At the r2SCAN+SOC level, Ga2LaMn2 [I4/mmm] (remark: not the ground state) shows a net moment per formula unit of 7.42 μB.
At the r²SCAN level, Al4C2SSe [I-4] shows a net magnetic moment of 0.00 μB/formula unit.
According to PBE, NiPd [I41/amd] has a net moment per formula unit of 1.03 μB.
According to r2SCAN+rVV10, Cl4InNa [C2/m] has a total spin moment of 0.00 μB/formula unit.
According to r2SCAN+U, FeO6PdPt2 [Cmmm] has a magnetic moment of 0.00 μB/formula unit.
At the PBEsol level, Ir2Si [Pnma] shows a total magnetic moment of 0.00 μB per formula unit.
At the PBEsol level, Fe4HfMo [P63mc] (remark: doubtful; another spin order may be lower) shows a magnetic moment per formula unit of 1.13 μB.
According to r2SCAN+rVV10, Zr2N2ICl [Pmmn] has a net magnetic moment of 0.00 μB/formula unit.
At the r²SCAN level, Mn4Ni5Cu6Al [P4/mmm] shows a net moment m per formula unit of 0.00 μ_B.
At the r2SCAN+rVV10 level, CsAg3Hg2SnAs4Te2Se10 [P1] shows a total spin moment of 0.00 μB per formula unit.
According to SCAN+rVV10, Co6InSb [P4/mmm] (remark: another spin order may be lower) has a total spin moment of 10.02 μB/formula unit.
According to rev-vdW-DF2, As2Se4Si [Cm] has a magnetic moment of 0.00 μB/formula unit.
According to r²SCAN, TmIn3 [Pm-3m] (remark: other calculations of this phase find no net moment) has a net magnetic moment of 1.43 μB per formula unit.
At the r2SCAN+rVV10 level, Co2HfSi [Fm-3m] shows a magnetic moment of 2.0 μB/formula unit.
At the PBE level, AuKTe [P63/mmc] shows a magnetic moment of 0.00 μB per formula unit.
According to r²SCAN, CaSn2Sb2 [R-3m] has a net moment m per formula unit of 0.00 μ_B.